Computed values

orthorhombic Ga1 La2 P1 in Cmcm by r²SCAN → volumetric mass density 5.48 g/cc, signed distance to the hull of all other phases (positive above) 11 meV/atom, crystal binding energy relative to isolated atoms 4.77 eV per atom, DOS at EF 0.55 per eV per atom
orthorhombic Ag3 Al2 Au3 Ga1 Y3 in Imm2, +3.6% uniaxial strain along [001] by MS-PBEl → V/N 19.7 A^3/atom
SC16 gallium arsenide, Cd substituting for Ga (CdGa), 1 in 16 by PET-OMat-S (machine-learned potential) → substitution energy E_sub 0.50 eV
C13H12Br2N2OZn in P-1 by r2SCAN+rVV10 → magnitude of e²qQ/h at the O site 14.8 MHz, highest NQR transition frequency for O 4.33 MHz